Computed values

Q: What does PET-OMAD-S (machine-learned potential) give for SrBaN₂Cl (space group P1̄, #2)?
A: The conventional cell volume is 209.4 Å³ and the number of formula units Z is 2.

Task: estimate the MACE-MPA-0 (machine-learned potential) result for Cr3Si-type NiV₃.
Answer: volume of the conventional unit cell 100.7 Å³, number of atoms in the cell 8 and volume per atom 12.58 Å³

Q: What does PET-MAD-S 1.6 (machine-learned potential) give for In₂Sc₂YN₅ (space group R3m, #160)?
A: The cell volume (hexagonal axes, Z = 3) is 373.1 Å³.

Task: estimate the r²SCAN+rVV10 result for downeyite (selenious anhydride).
Answer: volume of the conventional unit cell (Z = 8) 347.5 Å³ and volume per atom 14.48 Å³

Task: estimate the MACE-MPA-0+D3(BJ) (machine-learned potential) result for ordered In₀.₇₅Ga₀.₂₅Se (space group Pm, #6).
Answer: conventional cell volume 460.5 Å³ and number of atoms in the cell 16

Q: What does GFN1-xTB (tight binding) give for titanium(II) selenide (space group P6̄m2, #187)?
A: The cell volume is 36.53 Å³, the number of formula units Z is 1 and the volume per atom is 18.27 Å³.

Task: estimate the revPBE0 result for KRb₂CsH₄ (space group Cmmm, #65).
Answer: conventional cell volume 463.0 Å³ and number of formula units Z 2

Task: estimate the r²SCAN result for Co₆Mn₅Ge (space group Immm, #71).
Answer: unit-cell volume (Z = 2) 275.3 Å³

Q: What does MS1 give for Mg₂Sr₃BaSb₄ (space group Cm, #8)?
A: The unit cell volume (20 atoms) is 720.0 Å³.

Q: What does r²SCAN give for Sn₂InAu (space group Cmcm, #63)?
A: The unit-cell volume is 405.0 Å³, the number of atoms in the cell is 16 and the volume per atom is 25.31 Å³.

Task: estimate the GGA-PBEsol result for Sc2HfNbGe2 (space group P-4m2).
Answer: conventional cell volume 115.2 Å³ and number of formula units Z 1

Task: estimate the r²SCANh result for Zr₂RbN₃ (space group I4/mmm, #139).
Answer: unit cell volume (Z = 2) 191.5 Å³ and volume per atom 15.96 Å³